Simulation summary

Formula & Space group & Case & Functional & He binding energy (one added atom) [eV] & Relaxation volume Ω_rel of an interstitial helium atom [Å^3] & Change in total magnetization of the cell upon insertion of one He atom [Bohr magnetons] \\
\hline
Mg2ZnN2 & I4/mmm & interstitial He & DFT-r2SCAN & -0.24 & 1.1 & 0.00 \\